Calculations on intermetallic PtNi2 in Immm, orthorhombic with PBEsol yield a unit-cell volume of 72.54 Å³ and a number of atoms in the cell of 6.